{"formula": "NiPtCuZn", "sg": "#216", "xc": "r2SCAN meta-GGA", "stiffness coefficient c11 [GPa]": 217, "stiffness coefficient c12 [GPa]": 182, "stiffness coefficient c44 [GPa]": 105}
{"formula": "Sr₂In₃Bi₂", "sg": "#12", "xc": "r2SCAN+rVV10", "stiffness coefficient c44 [GPa]": 10.4, "stiffness coefficient c55 [GPa]": 5.2, "stiffness coefficient c66 [GPa]": 5.5, "stiffness coefficient c15 [GPa]": -7.2, "stiffness coefficient c25 [GPa]": 1.2, "stiffness coefficient c35 [GPa]": 1.6}
{"formula": "C₉H₁₁Cu₂N₁₅", "sg": "#2", "xc": "r2SCAN+rVV10", "stiffness coefficient c11 [GPa]": 57.3, "stiffness coefficient c12 [GPa]": 15.3, "stiffness coefficient c13 [GPa]": 16.9, "stiffness coefficient c22 [GPa]": 29.9, "stiffness coefficient c23 [GPa]": 18.3, "stiffness coefficient c33 [GPa]": 35.9}
{"formula": "Pt₂CuAu", "sg": "#12", "xc": "r2SCAN meta-GGA", "stiffness coefficient c44 [GPa]": 93.2, "stiffness coefficient c55 [GPa]": 46.1, "stiffness coefficient c66 [GPa]": 43.2, "stiffness coefficient c15 [GPa]": 21.2, "stiffness coefficient c25 [GPa]": 6.6, "stiffness coefficient c35 [GPa]": -39.6}
{"formula": "Ca₁₂MgAg₅", "sg": "#71", "xc": "r2SCAN meta-GGA", "stiffness coefficient c11 [GPa]": 42.3, "stiffness coefficient c12 [GPa]": 19.6, "stiffness coefficient c13 [GPa]": 22.0, "stiffness coefficient c22 [GPa]": 39.7, "stiffness coefficient c23 [GPa]": 16.6, "stiffness coefficient c33 [GPa]": 45.0}